Calculations on NiNbGe2 (space group P4/nmm) (spins ferromagnetic) with DFT (PBEsol) yield a lattice constant a of 3.655 Å, a cell length c of 8.723 Å, a volumetric mass density of 8.462 g/cm^3 and an average nearest-neighbour interatomic distance of 2.507 Å.
With Boltzmann transport with scattering in proportion to the density of states (r2SCAN's bands fitted to HSE06's, with spin-orbit coupling), we obtain for RhGeTe (space group Pbca) (temperature: 600, bands: hse06, doping: 21) a Seebeck coefficient at 600 K and an electron concentration of 10²¹ cm⁻³ with a scattering rate proportional to the density of states of 31 μV/K and a thermoelectric power for 10²¹ holes/cm³ at 600 K assuming a relaxation time inversely proportional to the density of states of 45 μV/K.